First-principles data

ordered Hf0.875Zr0.125O2 (space group I-4m2) by G0W0@r2SCAN => theoretical QP gap at the G0W0 level 6.68 eV